HSE06 predicts that the Zr<sub>Hf</sub>–Mg<sub>Hf</sub> complex in monoclinic HfO<sub>2</sub> (remark: the host may rearrange around Mg_Hf–Zr_Hf(+1); a lower state of Mg_Hf–Zr_Hf(+1) may be missing; the host may rearrange around Mg_Hf(+2)) has a pairing energy (energy released on pairing) for Fermi level at the host's own trapped hole's level of 0.16 eV.
r2SCAN predicts that the Li<sub>Ga</sub>–C<sub>Ga</sub> complex in GaN (remark: the host may rearrange around C_Ga–Li_Ga(+2)) has a pairing energy (energy released on pairing) for (C<sub>Ga</sub>-Li<sub>Ga</sub>)<sup>2+</sup> from C<sub>Ga</sub><sup>2+</sup> + Li<sub>Ga</sub><sup>0</sup> of 1.23 eV.
HSE06 gives the V<sub>Zr</sub>–Ta<sub>Zr</sub> complex in monoclinic ZrO<sub>2</sub> (remark: v_Zr can rearrange into a lower defect) a pairing energy (energy released on pairing) for (Ta<sub>Zr</sub>-V<sub>Zr</sub>)<sup>3-</sup> from Ta<sub>Zr</sub><sup>+</sup> + V<sub>Zr</sub><sup>4-</sup> of 1.04 eV.
PBE0 gives the Si<sub>Ga</sub>–N<sub>O</sub> complex in beta-Ga<sub>2</sub>O<sub>3</sub> (C2/m, #12) (remark: N_O–Si_Ga(+5) is lower with its parts further apart; N_O–Si_Ga(+5) has rearranged away from the named sites; the host may rearrange around N_O–Si_Ga(+5); N_O–Si_Ga(+5) may not be converged) a pairing energy (energy released on pairing) for (N<sub>O</sub>-Si<sub>Ga</sub>)<sup>5+</sup> from N<sub>O</sub><sup>4+</sup> + Si<sub>Ga</sub><sup>+</sup> of -1.63 eV.
HSE06 predicts that N on Si's site next to interstitial Ni in diamond cubic Si (Fd-3m) (remark: the host may rearrange around N_Si–Ni_i(0)) has a pairing energy (energy released on pairing) for (N<sub>Si</sub>-Ni<sub>i</sub>)<sup>0</sup> from N<sub>Si</sub><sup>0</sup> + Ni<sub>i</sub><sup>0</sup> of 0.45 eV.
r2SCAN gives the F<sub>O</sub>–F<sub>O</sub> complex in ZnO a pairing energy (energy released on pairing) for (F<sub>O</sub>-F<sub>O</sub>)<sup>2+</sup> from F<sub>O</sub><sup>+</sup> + F<sub>O</sub><sup>+</sup> of -0.48 eV.
r2SCAN gives La on Hf's site next to Y on Zr's site in HfZrO4 (Pc) (an ordered alloy) (remark: the host may rearrange around La_Hf–Y_Zr(+1); the host may rearrange around La_Hf(+1)) a pairing energy (energy released on pairing) for (La<sub>Hf</sub>-Y<sub>Zr</sub>)<sup>+</sup> from La<sub>Hf</sub><sup>+</sup> + Y<sub>Zr</sub><sup>0</sup> of 0.14 eV.